Simulation summary

CuS (F-43m) by r2SCAN, for the best-conducting or the mean polarisation → first plasmon energy E_p (best-conducting or mean polarisation) 2.50 eV
BaAc2Te2Se (Immm) by r2SCAN+rVV10, for the best-conducting or the mean polarisation → first plasmon energy E_p (best-conducting or mean polarisation) 1.86 eV